DFT results

beta-KSiH3 / r2SCAN+rVV10 / net magnetization 0.00 Bohr magnetons per atom
VRuBi (space group No. 129) / r2SCAN+rVV10 / net magnetization 0.00 Bohr magnetons per atom